Calculations on Ba3CaPu2O9 (space group P321, no. 150) with r²SCAN+U yield a net moment of 0.00 μB per atom.

Calculations on MgZr4Rh5 (space group P4/mmm, no. 123) with SevenNet-0 (machine-learned potential) (remark: doubtful: it relaxed to a cell whose proportions differ from the given one's by over 8%) yield a bulk modulus of 133 GPa.

With r²SCAN with HSE06 band edges, we obtain for Y vacancy in YCoO3 (space group Pnma) (in equilibrium with the phases into which the crystal would decompose) (remark: further charges may be stable) a formation energy with Fermi level at valence band top (charge +1) of 1.99 eV and a formation energy with Fermi level at valence band top (charge -3) of 10.09 eV.

Calculations on Mo on Cu's site in Ag2CuPO4 (space group P1) with the study of a defect (r²SCAN, along one configuration coordinate) yield a width of the defect's emission band at half its height, at 300 K of 0.46 eV and a defect's Huang-Rhys factor of 17.6.

With DFT-r2SCAN, we obtain for Zn3V2O8 (zinc orthovanadate) (space group C2/c, no. 15) an electron mass (at 9° from [101]) of 3.1 m_e, an electron mass (at 7° from [10−1]) of 3.5 m_e and an electron mass (along b) of 6.2 m_e.

Calculations on the (3 1 1) face of CoGe2 (cobalt digermanide) (space group Cmce, no. 64) (spin-restricted) with DFT-r2SCAN yield a surface energy of 1.22 J/m².

With DFT-r2SCAN, we obtain for Y3C4 (space group P4/mnc, no. 128) (temp. 300 K) a frequency below which heat is carried (50%) of 63 cm-1 and a frequency below which heat is carried (90%) of 151 cm-1.

Calculations on Sr2ZnAsP (space group Cmc21) with r²SCAN+rVV10 and r²SCAN yield an electron Frohlich coupling of 0.597, an electron polaron binding of 15 meV, an electron polaron mass of 0.21 m_e, a hole Frohlich coupling of 0.929, a hole polaron binding of 24 meV and a hole polaron mass of 0.41 m_e.

With DFT-r2SCAN, we obtain for Zr5SbP2 (space group I4/mcm, no. 140) a mean Bader charge (Zr) of 1.11 e, a mean Bader charge (Sb) of -1.87 e and a mean Bader charge (P) of -1.85 e.

With CAM-B3LYP, we obtain for Bi-site Ge in SrBi2O6 (space group P-31m, no. 162) (substituted fraction x = 1/6) (remark: doubtful: the run may have ended in a false, metastable or unconverged electronic or spin state) a theoretical widest gap near the Fermi level of 3.131 eV and a theoretical gap between filled and empty levels of 0.000 eV. In the lab, undoped SrBi2O6 (P-31m) shows an optical gap of 1.93 eV (diffuse reflectance).

Calculations on TbNiAl4 (space group Cmcm, no. 63) with DFT-r2SCAN yield a mean interband ε2 from 800 to 2500 nm of 37.

Calculations on Zn2Se3O8 (space group C2/c, no. 15) with r²SCAN shifted to the HSE06 gap yield an onset of direct absorption at 1 per μm of 5.35 eV, a theoretical onset above band gap of 0.03 eV, an onset of direct absorption at 10 per μm of 5.41 eV, a direct absorption at 589 nm of 0.00 per μm and an efficiency of an ideal solar cell 0.5 μm thick by direct absorption of 0.0 %.